Formula & Theory & Work of separation [J m-2] & Closest atomic contact across the interface [Å] & Contact potential difference (CPD) [eV] \\
\hline
Na (100) [Im$\bar{3}$m] on LaCd (100) [Pm$\bar{3}$m] & r2SCAN+rVV10 & 0.970 & 2.91 & -1.28 \\